Simulation summary

MgPdZn2 in I4/mmm by DFT-r2SCAN => quadrupole coupling size (Pd) 77.8 MHz, highest NQR line (Pd) 23.3 MHz, field gradient Vzz (Zn) -3.16 ×10²¹ V/m², field gradient's asymmetry (Zn) 0.00, quadrupole coupling size (Zn) 9.31 MHz, highest NQR line (Zn) 2.79 MHz
C6H6CuN2O4 in C2/c by r²SCAN+rVV10 => quadrupole coupling size (N) 3.08 MHz, highest NQR line (N) 2.44 MHz